NaInSe2 in R-3m by DFT (r2SCAN) => formation energy -1.01 eV/atom
AuCu3-type PuPt₃ by DFT (r2SCAN) => formation energy -0.87 eV/atom; vs lab value: formation enthalpy -219 kJ/mol, or -0.568 eV/atom (298 K, Knudsen effusion mass spectrometry)
intermetallic ZrRh₅Ga₄ in P4/mmm by DFT (r2SCAN) => formation energy -0.76 eV/atom
Hf₄AsPTe₄ in C2/m by r²SCAN+D3(BJ) => formation energy -1.13 eV/atom
intermetallic MgIr₂ in Fd3̄m by hybrid DFT (HSE06) (remark: doubtful: it includes the strain energy of another functional's geometry) => formation energy -0.19 eV/atom
InGa₅N₃As₃ in Pmm2 by hybrid DFT (HSE06) (remark: doubtful: it includes the strain energy of another functional's geometry) => formation energy -0.23 eV/atom
Ga3Al5N7P in P3m1 by hybrid DFT (HSE06) (remark: doubtful: it includes the strain energy of another functional's geometry) => formation energy -0.97 eV/atom
yttrium rhodium oxide (Y₃RhO₇) in C222₁ by SevenNet-l3i5 (machine-learned potential) => formation energy -2.58 eV/atom